First-principles data

[r2SCAN+rVV10] Ag6 Cl12 Rh1 (R-3): net moment per formula unit = 0.00 μB